Computed values

Compound; Symmetry; Method; Result
NbNa₃Se₄; P4̄3m; PBE; "density 2.14 g/cm³; cohesive energy 3.56 eV/atom"
Heusler MnPd₂Sb; Fm3̄m; PBE; "density 9.53 g/cm³; energy above competing phases 63 meV/atom; cohesive energy 3.80 eV/atom; states at Fermi level 0.40 per eV per atom"